[r²SCAN] Ca1 N4 Np1 Sr2 in No. 42: electron occupation of the 6d subshell per neptunium atom = 2.2, occupied Np 6d band center relative to the valence band maximum = -2.34 eV, electron occupation of the 5f subshell per neptunium atom = 3.9, occupied Np 5f band center relative to the valence band maximum = -0.90 eV, electron occupation of the 2p subshell per nitrogen atom = 4.2, occupied N 2p band center relative to the valence band maximum = -1.51 eV
[r²SCAN] Al1 Ge1 La1 O5 in No. 15: electron occupation of the 5d subshell per lanthanum atom = 1.1, occupied La 5d band center relative to the valence band maximum = -2.94 eV, electron occupation of the 4f subshell per lanthanum atom = 0.2, occupied La 4f band center relative to the valence band maximum = -1.92 eV, electron occupation of the 3p subshell per aluminum atom = 0.7, occupied Al 3p band center relative to the valence band maximum = -3.79 eV
[r²SCAN] B3 Be4 Cs1 O9 in No. 62, at 600 K: size of cubic forces relative to harmonic forces in per cent for classical thermal motion = 18, percentage contribution of four-phonon processes to the scattering of heat-carrying phonons = 15, 100 × κC/(κP + κC) = 38
[r2SCAN+rVV10] ullmannite-type BiIrTe, (110)-oriented surface: specific surface energy = 1.41 J/m^2
[PET-OMAD-S+D3(BJ) (machine-learned potential)] As7 B3 Ga4 in No. 160, +2% biaxial strain in the (0001) plane: E_strain = 7.752 meV/atom, avg. in-plane stress (+ = tension) = 3.361 GPa
[revPBE] rock-salt CaSe in No. 225: elastic stiffness constant C33 = 93.8 GPa, elastic stiffness constant C44 = 26.4 GPa, elastic stiffness constant C66 = 26.4 GPa
[GGA-PBEsol] Ca1 Cu4 Si4 Sr1 in No. 65: aggregate compressional wave velocity VP = 6.000 km s⁻¹, shear sound speed (polycrystalline) = 3.499 km s⁻¹, Debye temperature ΘD from the average sound velocity = 455.3 K
[r2SCAN+rVV10] Fe(110)/N-terminated Ta2N(11−21) (ε-Fe2N type) interface (remark: this method failed its lab check): reversible work per unit area to separate the interface into two free surfaces = 3.29 J/m^2, work of adhesion (lesser of the work of separation and twice the metal surface energy) = 3.29 J/m^2, contact angle θ = 81 degrees
[HSE06+D3] C5H4N2O2 in P21/m, -3% uniaxial strain along [010]: calculated energy gap = 4.37 eV
[r²SCAN] Ni2AuSn4 in R-3m: Δa/a (%) per 1% ΔV/V = 0.34, relative change in cell parameter c (%) for a relative volume change of 1% = 0.33
[r2SCAN+rVV10] LiTlNbCl6 in P-31c: me* in the ab plane = 2.5 m₀, electron effective mass along c = 1.2 m₀
[r2SCAN+rVV10] C12H8N2O9P2VZn2 in No. 2: spontaneous magnetization = 0.031 T
[HSE06 + spin-orbit coupling] alpha-Zn2V2O7, holes: Seebeck coefficient S at T = 600 K and doping concentration 1e+18 cm⁻³ = 715 μV K⁻¹, Seebeck coefficient S at T = 600 K and doping concentration 1e+19 cm⁻³ = 517 μV K⁻¹, Seebeck coefficient S at T = 600 K and doping concentration 1e+20 cm⁻³ = 320 μV K⁻¹, Seebeck coefficient S at T = 600 K and doping concentration 1e+21 cm⁻³ = 130 μV K⁻¹
[r²SCAN] Sr2PrSbO6 in P21/c: maximum phonon frequency = 712 cm⁻¹, average phonon frequency = 299 cm⁻¹, Debye temperature θD from the average phonon frequency = 573 K, largest gap in the vibrational density of states (VDOS) = 54 cm⁻¹, zero-point energy = 55.6 meV/atom, specific heat capacity at constant volume cV (T = 298 K) = 0.382 J/(g K)
[evGW@r2SCAN] O9 Si4 Sr1 in No. 5: calculated energy gap = 8.24 eV
[r2SCAN+U] O10 Pu4 Y1 in No. 87: yttrium electric field gradient (Vzz) = -0.35 ×10²¹ V/m², yttrium electric field gradient (EFG) asymmetry parameter = 0.00
[r2SCAN+rVV10 with HSE06 band edges] rhombohedral Ba3P2O8(0001) on a cubic BaSnO3(100) substrate: VBO (Ba3P2O8 relative to BaSnO3) = -0.253 eV, CBO (Ba3P2O8 relative to BaSnO3) = 4.22 eV
[r2SCAN+U] F1 Fe1 O3 Ti1 in No. 76: maximal altermagnetic spin-splitting energy = 0.56 eV, mean altermagnetic band splitting = 0.106 eV, energy of the lowest non-altermagnetic order relative to the lowest altermagnetic order = 24.9 meV per magnetic atom
[PBEsol+DMFT] Co1 Mg2 O3 in No. 71 (remark: not the ground state): long-time d-shell moment in the paramagnet (maximum over sites) = 2.870 μ_B, highest instantaneous on-site magnetic moment of the d electrons = 2.892 μ_B
[PET-OMat-S (machine-learned potential)] Au1 In5 Sc1 in No. 123, indium-site aluminum (11-fold site), 1 in 20: ΔE_sub = 0.05 eV
[revTPSS] Co1 Ni1 Si2 V2 in No. 115, +1% biaxial strain in the (001) plane: density of states within about 0.2 eV of the Fermi energy = 0.867 states/eV per atom, largest local magnetic moment (spin contribution) = 0.394 μ_B
[r2SCAN + spin-orbit coupling] Se1 Te1 in No. 1, holes (remark: The undoped crystal's own electrons and holes change the coefficient by 10 μV/K or more up to 10¹⁸ per cm³ at 600 K and up to 10¹⁹ at 900 K, and the second set's often at heavier doping and lower temperature too. Those values hang on the gap, and on giving electrons and holes the same relaxation time. r2SCAN usually makes a gap too narrow. HSE06 gives these bands a gap of 0.86 eV): Seebeck coefficient S at T = 900 K and doping concentration 1e+18 cm⁻³ = 175 μV K⁻¹, Seebeck coefficient S at T = 900 K and doping concentration 1e+19 cm⁻³ = 429 μV K⁻¹, Seebeck coefficient S at T = 900 K and doping concentration 1e+20 cm⁻³ = 291 μV K⁻¹, Seebeck coefficient S at T = 900 K and doping concentration 1e+21 cm⁻³ = 117 μV K⁻¹
[r2SCAN+U] Li1 Ni1 O6 Pb2 in No. 1: volume = 11.6 Å^3/atom
[HSE] At1 Eu1 H1 O1 in No. 62: calculated smallest direct band-gap energy Eg,dir = 2.09 eV
[r²SCAN] SrPdGeN in P4/nmm: calculated energy gap = 0.00 eV
[r2SCAN+rVV10] Br8 Li1 Pu2 Rb1 in No. 10: formation energy relative to the convex hull = 88 meV/atom, atomisation energy per atom = 3.65 eV atom⁻¹, volumetric mass density = 4.88 g cm⁻³, formation energy with SOC = -1.824 eV atom⁻¹
[r²SCAN] Mn5 Nb4 Ti1 in No. 123: average volume of titanium atoms by Bader partitioning = 10.1 Å³, average volume of niobium atoms by Bader partitioning = 14.2 Å³, average volume of manganese atoms by Bader partitioning = 14.6 Å³
[r²SCAN] La1 Pd4 Zn1 in No. 65, -4.5% biaxial strain in the (100) plane, other dimensions held: min. optical phonon freq. at Γ (imag. as negative) = 49.64 cm⁻¹
[HSE] Cd1 Na1 P1 in No. 62: calculated smallest direct band-gap energy Eg,dir = 0.86 eV, calculated energy gap including spin-orbit interaction = 0.86 eV
[r²SCAN] Ag4 Ba2 Sr3 in No. 14: electron occupation of the 5p subshell per barium atom = 6.0, DOS-weighted average of E − EF over occupied Ba 5p states = -14.54 eV, electron occupation of the 4d subshell per silver atom = 9.9, DOS-weighted average of E − EF over occupied Ag 4d states = -5.00 eV
[HSE06 + spin-orbit coupling] F6 K1 P1 in No. 148, electrons as charge carriers: maximum power factor per unit relaxation time (PF/τ) at 300 K = 3.2 ×10¹⁰ W/(m K² s), maximum power factor per unit relaxation time (PF/τ) at 600 K = 9.0 ×10¹⁰ W/(m K² s), maximum power factor per unit relaxation time (PF/τ) at 900 K = 16 ×10¹⁰ W/(m K² s)
[r²SCAN] Ca1 F4 Sn1 in No. 123: volumetric mass density = 4.36 g cm⁻³, E_compound − E_competing phases = 88 meV/atom, atomisation energy per atom = 4.72 eV atom⁻¹